First-principles data

compound; symmetry; case; method; remark; result
GaLiSi2O6 clinopyroxene; C2/c; magnesium on the lithium site, in the growth that favours it most; r2SCAN with HSE06 band edges; The perfect crystal gains by a distortion that a defect or a carrier set off in another calculation, so it is probably unstable at 0 K, and these numbers are for the undistorted form; "formation energy with Fermi level at valence band top (charge +1) -3.63 eV; formation energy with Fermi level at valence band top (charge -1) 8.47 eV"
tetradymite-type Bi2Te2Se; -; selenium monovacancy, in the growth that favours it most; r2SCAN+rVV10 with HSE06 band edges; further charges may be stable; "formation energy with Fermi level at valence band top (charge +2) 0.34 eV; formation energy with Fermi level at valence band top (charge +1) 0.95 eV; formation energy with Fermi level at valence band top (charge 0) 1.55 eV"
SnCdAsP; I212121; carbon on the arsenic site, in the growth that favours it most; r2SCAN+rVV10 with HSE06 band edges; -; "formation energy with Fermi level at valence band top (charge +1) 3.60 eV; formation energy with Fermi level at valence band top (charge 0) 3.13 eV; formation energy with Fermi level at valence band top (charge -1) 3.16 eV"
MoErO4Cl; C2/m; molybdenum-on-erbium antisite defect, in the growth that favours it most; r2SCAN with HSE06 band edges; -; "formation energy with Fermi level at valence band top (charge +3) -2.20 eV; formation energy with Fermi level at valence band top (charge +2) -1.61 eV; formation energy with Fermi level at valence band top (charge +1) -0.41 eV; formation energy with Fermi level at valence band top (charge 0) 1.37 eV; formation energy with Fermi level at valence band top (charge -1) 5.33 eV; formation energy with Fermi level at valence band top (charge -3) 13.56 eV"
SnSiSe3; P21/c; Sn on Se's site, site 4e at 0.51 0.72 0.81, in the growth that favours it most; r2SCAN+rVV10 with HSE06 band edges; -; "formation energy with Fermi level at valence band top (charge +2) 1.70 eV; formation energy with Fermi level at valence band top (charge +1) 1.45 eV; formation energy with Fermi level at valence band top (charge 0) 1.78 eV; formation energy with Fermi level at valence band top (charge -1) 2.88 eV; formation energy with Fermi level at valence band top (charge -2) 4.02 eV"
KNb3O8; Cmcm; interstitial K, in the growth that favours it most; r2SCAN with HSE06 band edges; further charges may be stable; formation energy with Fermi level at valence band top (charge +1) -2.95 eV
Ga2TeSe4; I4/m; arsenic on the selenium site, in the growth that favours it most; r2SCAN+rVV10 with HSE06 band edges; -; "formation energy with Fermi level at valence band top (charge +1) 1.43 eV; formation energy with Fermi level at valence band top (charge 0) 1.56 eV; formation energy with Fermi level at valence band top (charge -1) 2.03 eV"
V2Bi4O11; Cm; interstitial hydrogen, in the growth that favours it most; r2SCAN with HSE06 band edges; "further charges may be stable; The perfect crystal gains by a distortion that a defect or a carrier set off in another calculation, so it is probably unstable at 0 K, and these numbers are for the undistorted form"; "formation energy with Fermi level at valence band top (charge +1) -1.63 eV; formation energy with Fermi level at valence band top (charge 0) 1.16 eV"
palladium selenate; C2/c; neodymium on the palladium site, in equilibrium with the phases into which the crystal would decompose; r2SCAN with HSE06 band edges; -; "formation energy with Fermi level at valence band top (charge +1) -0.61 eV; formation energy with Fermi level at valence band top (charge 0) 1.56 eV; formation energy with Fermi level at valence band top (charge -1) 3.06 eV"
BaSb2Se4; P21/c; N on Se's site, site 4e at 0.4 0.08 0.4, in the growth that favours it most; r2SCAN+rVV10 with HSE06 band edges; further charges may be stable; "formation energy with Fermi level at valence band top (charge +1) 2.92 eV; formation energy with Fermi level at valence band top (charge -1) 3.14 eV"
AlInCu2Se4; I-4; magnesium on the copper site, site 2c at 0 0.5 0.25, in the growth that favours it most; r2SCAN with HSE06 band edges; -; "formation energy with Fermi level at valence band top (charge +1) -0.45 eV; formation energy with Fermi level at valence band top (charge 0) 1.00 eV"
NdCuS2; P21/c; interstitial Cu, in the growth that favours it most; r2SCAN with HSE06 band edges; further charges may be stable; "formation energy with Fermi level at valence band top (charge +1) -0.20 eV; formation energy with Fermi level at valence band top (charge -1) 3.82 eV"
Cu2CdSiS4; Pmn21; Si vacancy, in the growth that favours it most; r2SCAN with HSE06 band edges; -; formation energy with Fermi level at valence band top (charge -4) 9.93 eV
CuAuGa2O4; P-6m2; N on O's site, site 2h at 1/3 2/3 0.32, in the growth that favours it most; r2SCAN with HSE06 band edges; -; "formation energy with Fermi level at valence band top (charge 0) 3.48 eV; formation energy with Fermi level at valence band top (charge -1) 3.61 eV"
Cu2Al2TeSe3; C2; F on Se's site, site 4c at 0.25 0.26 0.75, in the growth that favours it most; r2SCAN with HSE06 band edges; -; "formation energy with Fermi level at valence band top (charge +1) 1.12 eV; formation energy with Fermi level at valence band top (charge 0) 2.73 eV; formation energy with Fermi level at valence band top (charge -1) 4.12 eV"
SnBa3P3; P21/c; arsenic on the phosphorus site, site 4e at 0.34 0.03 0.08, in the growth that favours it most; r2SCAN+rVV10 with HSE06 band edges; -; "formation energy with Fermi level at valence band top (charge 0) 0.07 eV; formation energy with Fermi level at valence band top (charge -1) 1.51 eV; formation energy with Fermi level at valence band top (charge -2) 2.89 eV"